r²SCAN gives Ca2Mn2C3 in C2/m, no. 12 a quadrupole coupling size (Mn) of 41.5 MHz and a highest NQR line (Mn) of 11.5 MHz.

r²SCAN predicts that WFeCo2 in P4/mmm, no. 123 has a mean Bader basin volume (W) of 13.6 Å³, a mean Bader basin volume (Fe) of 10.5 Å³ and a mean Bader basin volume (Co) of 11.2 Å³.

r²SCAN gives the (110) face of LaO in I-43m, no. 217 (d_slab = 10.5 Å) a mean distance to the nearest neighbour of 2.274 Å, a distance between the film's outermost nuclei of 8.941 Å and a shortest distance between two atoms of 2.169 Å.

r²SCAN predicts that ordered PtHg0.2Zn0.8 in P4/mmm, no. 123 has a density of 16.09 g/cm³, an energy above competing phases of 26 meV/atom, a cohesive energy of 3.96 eV/atom and a states at Fermi level of 0.23 per eV per atom.

HSE06 predicts that Ag_i in a-Ga40O60 (remark: this method missed its lab check; a learned potential made the glass; only 2 of 6 sites gave a value) has a standard deviation over sites of the vertical level above valence band (charge +2 to +3) of 0.38 eV.

r²SCAN gives YAu2Si2 in I4/mmm, no. 139 a states at Fermi level with spin-orbit coupling of 0.23 per eV per atom.

r²SCAN gives BaRhPt2In4 in R-3m, no. 166 (remark: metallic, and in good metals electrons carry most of the heat) a bulk over shear modulus of 2.35, a longitudinal sound speed of 3.35 km/s, a transverse sound speed of 1.75 km/s, a mean sound speed of 1.95 km/s, a Debye temperature of 204 K and a minimum lattice thermal conductivity of 0.47 W/(m K).

r2SCAN + SOC gives CsAgPbF6 in P312 a valence spin splitting of 6 meV and a conduction spin splitting of 0.00 meV.